Within r2SCAN+SOC, BaPd2P2 (P4/mmm) (remark: The undoped crystal's own electrons and holes change the coefficient by 10 μV/K or more up to 10²¹ per cm³ at 300 K, up to 10²¹ at 600 K and up to 10²¹ at 900 K, and the second set's often at heavier doping and lower temperature too. Those values, of which some even have their sign reversed, hang on the overlap, and on giving electrons and holes the same relaxation time. r2SCAN can close a real gap) is found to have an undoped electrical conductivity over relaxation time along the a axis at 300 K of 490 ×10¹⁸ per Ω m s, an undoped electrical conductivity over relaxation time along the a axis at 600 K of 490 ×10¹⁸ per Ω m s, an undoped electrical conductivity over relaxation time along the a axis at 900 K of 480 ×10¹⁸ per Ω m s, an undoped electrical conductivity over relaxation time along the c axis at 300 K of 250 ×10¹⁸ per Ω m s, an undoped electrical conductivity over relaxation time along the c axis at 600 K of 240 ×10¹⁸ per Ω m s and an undoped electrical conductivity over relaxation time along the c axis at 900 K of 240 ×10¹⁸ per Ω m s.
Within r2SCAN+SOC, K2AuBi (Cmcm) (remark: The undoped crystal's own electrons and holes change the coefficient by 10 μV/K or more up to 10¹⁸ per cm³ at 900 K, and the second set's often at heavier doping and lower temperature too. Those values hang on the gap, and on giving electrons and holes the same relaxation time. r2SCAN usually makes a gap too narrow. HSE06 gives these bands a gap of 1.28 eV) is found to have a ratio of electrical conductivity to relaxation time at 600 K without doping of 0.00027 ×10¹⁸ per Ω m s and a ratio of electrical conductivity to relaxation time at 900 K without doping of 0.017 ×10¹⁸ per Ω m s.